At the r2SCAN+U level, Mn2FeReO6 (P21/c) shows a conduction-band density-of-states effective mass of 4.2 m_0, a 300 K effective density of conduction-band states NC of 2.2e+20 cm^-3, an E(next same-spin CB) − E(lowest CB) of 0.12 eV, a hole effective mass mp* of 2.4 m_0, a hole DOS effective mass of 2.5 m_0 and an effective density of states in the valence band at 300 K of 9.7e+19 cm^-3.
At the r2SCAN meta-GGA level, hexagonal lanthanum zinc silicide (LaZnSi) (P6_3/mmc) shows a rigidity modulus of 62.3 GPa, a modulus of elasticity of 149 GPa, a Poisson's coefficient ν of 0.19, a density of 5.71 g/cm³, a bulk modulus of 80.5 GPa and an elastic anisotropy (universal index) of 0.10.